Computed values

| crystal | space group | case | theory | lowest direct E<sub>g</sub>^QP (G0W0 from r2SCAN) [eV] | difference between the direct and fundamental band gaps (G0W0 from r2SCAN) [eV] |
|---|---|---|---|---|---|
| Cd2Si2AsP3 | C2 | start: r²SCAN | G0W0 from r2SCAN | 2.03 | 0.00 |